{"compound": "HfZrNiP", "space_group": "P21/m", "method": "r²SCAN", "absorption cross section per unit volume of a small sphere in water from 400 to 700 nm [μm²/μm³]": 14, "absorption cross section per unit volume of a small sphere in water from 700 to 1350 nm [μm²/μm³]": 6.8}
{"compound": "MgPd2Au2 intermetallic", "space_group": "C2/m", "method": "r²SCAN", "absorption cross section per unit volume of a small sphere in water from 400 to 700 nm [μm²/μm³]": 22, "absorption cross section per unit volume of a small sphere in water from 700 to 1350 nm [μm²/μm³]": 5.6}
{"compound": "Sr2MgPt intermetallic", "space_group": "Cmcm", "method": "r²SCAN", "absorption cross section per unit volume of a small sphere in water from 400 to 700 nm [μm²/μm³]": 37, "absorption cross section per unit volume of a small sphere in water from 700 to 1350 nm [μm²/μm³]": 7.3}
{"compound": "MgIr7 intermetallic", "space_group": "Fm-3m", "method": "r²SCAN", "absorption cross section per unit volume of a small sphere in water from 400 to 700 nm [μm²/μm³]": 8.5, "absorption cross section per unit volume of a small sphere in water from 700 to 1350 nm [μm²/μm³]": 2.0}